Simulation summary

Formula & Symmetry & Method & Result \\
\hline
Si2GeGa & Cm & HSE06 hybrid DFT & unit cell volume 153.2 Å³; number of atoms in the cell 8 \\
Ba2HfTaO6 & P4/mmm & DFT (PBEsol) & conventional cell volume 138.8 Å³; number of atoms in the cell 10 \\